According to HSE06, V_O in amorphous yttrium-oxygen (40 at.% Y and 60 at.% O) (remark: this method missed its lab check; a learned potential made the glass; only 2 of 6 sites gave a value) has a SD of vertical charge transition level from E_VBM across defect sites (q: -1 → -2) of 0.01 eV.